First-principles data

Crystal	Space group	Method	Remark	Result
Hf	Fm-3m	DFT-PBE	doubtful: it includes the strain energy of another functional's geometry	energy with respect to the hexagonal close-packed structure 70.96 meV/atom
ZnAg2TeI2	P3m1	r2SCAN+rVV10	-	theoretical density 5.73 g/cm^3; energy relative to competing phases 54 meV/atom; cohesive energy 2.56 eV/atom
YBeB	P63/mmc	DFT-r2SCAN	-	shear elastic modulus 80 GPa; E 195 GPa
SnZn2GeAs4	I-4	DFT-r2SCAN	-	theoretical density 5.40 g/cm^3; energy relative to competing phases 6 meV/atom